Simulation summary

alumotantite (AlO4Ta) by PBEsol => cell volume V (24 atoms) 241.0 Å³
B12Zr (space group Fm-3m) by PBE => cell volume V 405.1 Å³, number of atoms in the cell 52, volume per atom 7.790 Å³
AmINa2O6 (space group R-3) by r2SCAN => cell volume V (hexagonal axes, 30 atoms) 400.5 Å³
Pt3In (space group I4/mmm) by HSE03 => cell volume V 130.1 Å³, number of atoms in the cell 8
InSn2Sr (space group P4/mmm) by r2SCAN => cell volume V 113.4 Å³, number of atoms in the cell 4
FrKAlAgCl6 (space group F-43m) by PBEsol => cell volume V 1015 Å³, number of atoms in the cell 40
HfMoO9W (space group P4mm) by HSE06 => cell volume V (Z = 1) 179.3 Å³
NiO3Sc (space group P4mm) by SevenNet-l3i5 (machine-learned potential) (remark: doubtful: it relaxed to a cell whose proportions differ from the given one's by over 8%) => cell volume V 54.83 Å³, number of atoms in the cell 5
SmIrIn (space group P-62m) by r2SCAN => cell volume V 197.1 Å³, number of formula units Z 3
AgBaSn (space group P-6m2) by r2SCAN => cell volume V 185.7 Å³, number of atoms in the cell 6
AgAsSe (space group P-3m1) by r2SCAN => cell volume V 154.6 Å³, number of formula units Z 2, volume per atom 25.77 Å³
Al4IrPd (space group P4/mmm) by PBE => cell volume V (Z = 1) 105.2 Å³, volume per atom 17.53 Å³
K2LiSb (space group F-43m) by r2SCAN+D3(BJ) => cell volume V (Z = 4) 467.4 Å³
Mg5Rh3 (space group I4/mmm) by r2SCAN+rVV10 => cell volume V 252.2 Å³, number of formula units Z 2
AlBa2BiSe3Te2 (space group Pnma) by r2SCAN => cell volume V 1208 Å³, number of formula units Z 4, volume per atom 33.56 Å³
AuWZr2 (space group P4/mmm) by rev-vdW-DF2 => cell volume V (Z = 1) 76.44 Å³, volume per atom 19.11 Å³
RuTa11 (space group Immm) by SevenNet-0 (machine-learned potential) => cell volume V 428.8 Å³, number of atoms in the cell 24, volume per atom 17.87 Å³
Al2CaLa (space group Fm-3m) by LDA => cell volume V (Z = 4) 397.2 Å³
B2Co3Fe (space group Fmm2) by PET-OMat-S (machine-learned potential) => cell volume V (Z = 4) 210.1 Å³
B4InN5 (space group Imm2) by SevenNet-0 (machine-learned potential) => cell volume V (Z = 2) 148.2 Å³
Al2Li3 (space group R-3m) by PET-OMATPES (a learned potential that was trained on r2SCAN), at its own relaxed structure and not DFT's => cell volume V (hexagonal axes, 15 atoms) 240.9 Å³
ordered Ga0.25Al0.75N (space group P3m1) by MACE-MPA-0 (machine-learned potential) => cell volume V 87.49 Å³, number of atoms in the cell 8, volume per atom 10.94 Å³
Al3CaRu2 (space group P4/mmm) by r2SCAN+rVV10 => cell volume V (6 atoms) 97.67 Å³
ordered CuInTe0.5S1.5 (space group C2) by BEEF-vdW => cell volume V (16 atoms) 392.0 Å³